DFT results

Calculations on YTa2NbO6 (Cmcm) (temperature: 300) with Boltzmann equation in r2SCAN yield a κl,avg at T = 300 K (r²SCAN) of 21.8 W/m-K, a lowest directional κL at 300 K (r2SCAN, phonon BTE) of 9.36 W/m-K, a κL anisotropy (max/min) at 300 K from the r²SCAN phonon BTE of 3.01, a mean relative phonon linewidth at 300 K (BTE, r2SCAN) of 0.46 % and a fractional contribution of intermode tunnelling to κph at T = 300 K from the phonon Boltzmann equation in r2SCAN of 0.68 %.
With Boltzmann equation in r2SCAN, we obtain for half-Heusler HfCoAs (temperature: 300) a κl,avg at T = 300 K (r²SCAN) of 20.2 W/m-K, a lowest directional κL at 300 K (r2SCAN, phonon BTE) of 20.22 W/m-K, a κL anisotropy (max/min) at 300 K from the r²SCAN phonon BTE of 1.00, a mean relative phonon linewidth at 300 K (BTE, r2SCAN) of 0.47 % and a fractional contribution of intermode tunnelling to κph at T = 300 K from the phonon Boltzmann equation in r2SCAN of 0.23 %.